Computed values

Calculations on V_Cu in tetragonal Hg2CuBS4 (I-4) (at the chemical potential limit most favorable to the defect) with r²SCAN with HSE06 band edges yield a defect formation energy ΔH_D,q (q = +1, E_F = E_V) of 1.45 eV, a defect formation energy ΔH_D,q (q = 0, E_F = E_V) of 0.89 eV and a defect formation energy ΔH_D,q (q = -1, E_F = E_V) of 0.92 eV.

With HSE06, we obtain for orthorhombic Cd2K2F7 (Cmmm) a maximum absolute site-projected moment within F spheres of 0.23 Bohr magnetons.

Calculations on tetragonal Ba2Sb (I4/mmm) with r2SCAN yield a ρ(300 K) of 110 μΩ·cm.

Calculations on Ta2SiB (P63/mmc) (on the lattice of Ta2GaB) with r2SCAN yield an average nearest-neighbor distance ⟨d_NN⟩ of 2.387 Å and a mean Si-site bond distance (CN = 12) of 2.973 Å.

With PET-OMat-S (machine-learned potential), we obtain for Au substituting for Si in BaSi2 (P4332) (1 in 16) a substitution energy of -1.2 eV.

Calculations on x-Ca2SiO4 with r2SCAN yield a K_0 of 78 GPa.

With r2SCAN, we obtain for Mn3Ni4Ge4 (Immm) a magnetization M of 1.0 μ_B/atom.

Calculations on the CoSn2(101) [I4/mcm]/Ba2BiSbO6(10-14) [R-3] interface with r²SCAN+rVV10 yield a minimum atom–atom distance between film and substrate of 1.91 Å and an interface dipole potential of 0.250 eV.

With r²SCAN+rVV10, we obtain for triclinic Na4Ge2Se5 (P-1) a mean Bader charge on sodium atoms of 0.86 e, a mean Bader charge on germanium atoms of 0.80 e and a mean Bader charge on selenium atoms of -1.00 e.

Calculations on hexagonal MnCsBr3 (P63/mmc) with r2SCAN (remark: not the ground state) yield a length of lattice vector a of 7.686 Å, a cell length c of 6.522 Å, a density ρ of 4.256 g/cm³, an average nearest-neighbor distance ⟨d_NN⟩ of 2.921 Å and an average distance between Cs and its 12 nearest neighbours of 3.917 Å. Experimentally, MnCsBr3 (P63/mmc) has a = 7.609 Å (CsNiCl3 type) and a density of 4.3 g/cm³ (CsNiCl3 type, 298 K, pycnometry).

Calculations on orthorhombic K2Se3 (Cmc21) with HSE06 with spin–orbit coupling yield an undoped a-axis Seebeck coefficient at 900 K of -813 μV K⁻¹, a Seebeck coefficient S_b of the undoped material at 900 K of 186 μV K⁻¹ and a Seebeck coefficient along c at zero doping and T = 900 K of -597 μV K⁻¹.

With Stillinger-Weber (force field), we obtain for rhombohedral ordered HgSe0.5Te0.5 (R3m) a lowest zone-center optical phonon frequency (negative if imaginary) of 27.94 1/cm.